Simulation summary

r2SCAN run on LaNi₂Al₂ in Fddd finished: La 5d electron count per atom (filled states) = 2.3, mean energy of the filled lanthanum 5d states measured from the Fermi level = -2.48 eV, La 4f electron count per atom (filled states) = 0.2, mean energy of the filled lanthanum 4f states measured from the Fermi level = -1.86 eV, Ni 3d electron count per atom (filled states) = 8.9, mean energy of the filled nickel 3d states measured from the Fermi level = -2.02 eV
r2SCAN run on HoYO₂Te in P2₁/m finished: DOS effective mass md* of the conduction band = 1.1 mₑ, effective DOS Nc (T = 300 K) = 3e+19 cm⁻³, CB1–CB2 separation = 0.00 eV, effective mass (holes) = 0.57 mₑ, hole DOS effective mass = 2.1 mₑ, hole effective density of states (Nv) at room temperature = 7.8e+19 cm⁻³
r2SCAN+U run on rutile-type VF₂ finished: DOS effective mass md* of the conduction band = 0.58 mₑ, effective DOS Nc (T = 300 K) = 1.1e+19 cm⁻³, energy separation to the next conduction band of the same spin = 0.69 eV, effective mass (holes) = 5.9 mₑ, hole DOS effective mass = 6.6 mₑ, hole effective density of states (Nv) at room temperature = 4.3e+20 cm⁻³
r2SCAN run on La₂Ni₃RuSn₄ in P4̄m2 finished: Re(ε) at 633 nm = -2.8, imaginary part of the relative permittivity at 633 nm = 17
r2SCAN+rVV10 run on C₂₈H₁₄F₁₀N₄ in P1̄ finished: convex hull distance ΔE_hull = 406 meV/atom, atomization energy per atom = 5.21 eV/atom, volumetric mass density = 1.68 g/cm3
r2SCAN run on crystalline Ru₃Al gate on amorphous hafnium oxide, with 4.5 O/nm² at the interface (remark: a learned potential made the glass; this method failed its lab check) finished: effective gate work function φm,eff = 4.645 eV
r2SCAN run on YGa in Cmcm finished: μ_Y = 0.10 μ_B
r2SCAN run on HfCu₄Si₂ in P4₂/mnm finished: Hf-5d N(EF) per eV per Hf atom = 0.89, Cu-3d N(EF) per eV per Cu atom = 0.11, Si-3p N(EF) per eV per Si atom = 0.27
r2SCAN run on Rh2ZrAl in I4/mmm finished: maximum ρλ over the transport axes = 76.7 ×10⁻¹⁶ Ω m²
r2SCAN run on melt-quenched amorphous Co₇₆Zr₇P₁₇ (at.%) (remark: a learned potential made the glass) finished: specific mass = 8.05 g/cm3
r2SCAN run on enargite Cu₃AsS₄ finished: single-crystal elastic constant C44 = 31.3 GPa, single-crystal elastic constant C55 = 31.5 GPa, single-crystal elastic constant C66 = 34.6 GPa
r2SCAN run on YPd₄CuSn₂ in R3̄m finished: K0 = 113 GPa
HSE06 run on K₃GdV₂O₈ in P2₁/m finished: computed energy gap = 5.2 eV
r2SCAN run on Ba₂PdInO₆ in Fm3̄m finished: reflectivity (450 nm) = 33 %, reflectivity (550 nm) = 29 %, reflectivity (633 nm) = 27 %, reflectivity (650 nm) = 26 %
r2SCAN run on Co₄InS₈ in F4̄3m finished: N(EF) = 0.84 per eV per atom
r2SCAN+rVV10 run on amorphous Hf58La28Si8Ba6 oxide (remark: a learned potential made the glass; this method failed its lab check; its conductivities tend to be low) finished: Allen-Feldman thermal conductivity at 600 K = 0.794 W/mK